First-principles data

Crystal & Symmetry & System & Method & Seebeck coefficient (1e+18 cm⁻³ doping, 900 K) [μV/K] & Seebeck coefficient (1e+19 cm⁻³ doping, 900 K) [μV/K] & Seebeck coefficient (1e+20 cm⁻³ doping, 900 K) [μV/K] & Seebeck coefficient (1e+21 cm⁻³ doping, 900 K) [μV/K] \\
\hline
Ba(ClO3)2·H2O & C2/c & CB electrons & r2SCAN + SOC & -802 & -604 & -406 & -208 \\
RhSbSe & P213 & holes & HSE06 + SOC & 658 & 505 & 311 & 134 \\